Computed values

r2SCAN+U run on VTiO3 (R3c, rhombohedral) finished: G = 83 GPa, Young's modulus = 217 GPa
r2SCAN run on ZnWTi2 (P4/mmm, tetragonal) finished: G = 58.1 GPa, Young's modulus = 154 GPa, lateral contraction ratio ν = 0.33, ρ_calc = 9.08 g/cc, bulk modulus = 145 GPa, universal anisotropy factor A_U = 0.24
r2SCAN run on PdNbTi (P4/nmm, tetragonal) finished: G = 45.9 GPa, Young's modulus = 126 GPa, lateral contraction ratio ν = 0.37, ρ_calc = 8.33 g/cc, bulk modulus = 158 GPa, universal anisotropy factor A_U = 0.39
r2SCAN run on Mg6Ag5Tl (Cmmm) finished: G = 29 GPa, Young's modulus = 75 GPa